Computed values

Co21Ge2B6 (space group Fm-3m)
functional: r2SCAN
total magnetic moment: 24.79 μB/formula unit